Simulation summary

MgNb3S6 in P6_322, No. 182; r²SCAN; imaginary part of the interband dielectric function at 3 eV: 10; imaginary part of the interband dielectric function at 5 eV: 11
Ti6MnP2 in P-62m; r²SCAN; imaginary part of the interband dielectric function at 0.5 eV: 72; imaginary part of the interband dielectric function at 0.75 eV: 56; imaginary part of the interband dielectric function at 1 eV: 41; imaginary part of the interband dielectric function at 1.25 eV: 38; imaginary part of the interband dielectric function at 1.5 eV: 36; imaginary part of the interband dielectric function at 2 eV: 23
Sc3TiIr4 in P4/mmm, No. 123; r²SCAN; imaginary part of the interband dielectric function at 0.5 eV: 42; imaginary part of the interband dielectric function at 0.75 eV: 34; imaginary part of the interband dielectric function at 1 eV: 31; imaginary part of the interband dielectric function at 1.25 eV: 34; imaginary part of the interband dielectric function at 1.5 eV: 31; imaginary part of the interband dielectric function at 2 eV: 17
CuAg2 in I4/mmm, No. 139; r²SCAN; imaginary part of the interband dielectric function at 0.5 eV: 8.7; imaginary part of the interband dielectric function at 0.75 eV: 2.7; imaginary part of the interband dielectric function at 1 eV: 5.4; imaginary part of the interband dielectric function at 1.25 eV: 3.8; imaginary part of the interband dielectric function at 1.5 eV: 1.7; imaginary part of the interband dielectric function at 2 eV: 2.3
ScCu8In3 in R3m, No. 160; r²SCAN; imaginary part of the interband dielectric function at 3 eV: 14; imaginary part of the interband dielectric function at 5 eV: 6.5
Ca3Al3P in P21/m; r²SCAN; imaginary part of the interband dielectric function at 3 eV: 12; imaginary part of the interband dielectric function at 5 eV: 5.2
Y2Pt2Sn in Cmmm; r²SCAN; imaginary part of the interband dielectric function at 3 eV: 13; imaginary part of the interband dielectric function at 5 eV: 9.5
Co4AuSe8 in F-43m, No. 216; r²SCAN; imaginary part of the interband dielectric function at 0.5 eV: 29; imaginary part of the interband dielectric function at 0.75 eV: 44; imaginary part of the interband dielectric function at 1 eV: 14; imaginary part of the interband dielectric function at 1.25 eV: 15; imaginary part of the interband dielectric function at 1.5 eV: 14; imaginary part of the interband dielectric function at 2 eV: 12
Zr3ZnAl2 in P4/mmm; r²SCAN; imaginary part of the interband dielectric function at 0.5 eV: 54; imaginary part of the interband dielectric function at 0.75 eV: 31; imaginary part of the interband dielectric function at 1 eV: 32; imaginary part of the interband dielectric function at 1.25 eV: 24; imaginary part of the interband dielectric function at 1.5 eV: 19; imaginary part of the interband dielectric function at 2 eV: 17
TaW2 in P-3m1, No. 164; r²SCAN; imaginary part of the interband dielectric function at 0.5 eV: 36; imaginary part of the interband dielectric function at 0.75 eV: 31; imaginary part of the interband dielectric function at 1 eV: 31; imaginary part of the interband dielectric function at 1.25 eV: 31; imaginary part of the interband dielectric function at 1.5 eV: 27; imaginary part of the interband dielectric function at 2 eV: 22
NpSi in Cmcm; r²SCAN; imaginary part of the interband dielectric function at 3 eV: 14; imaginary part of the interband dielectric function at 5 eV: 10
Y4Se3S2 in C2/m; r²SCAN+rVV10; imaginary part of the interband dielectric function at 3 eV: 0.75; imaginary part of the interband dielectric function at 5 eV: 6.5